First-principles data

[DFT-r2SCAN] GdCu2Si2 (space group I4/mmm): absorption of a small sphere in water (400 to 700 nm) = 15 μm²/μm³, absorption of a small sphere in water (700 to 1350 nm) = 6.6 μm²/μm³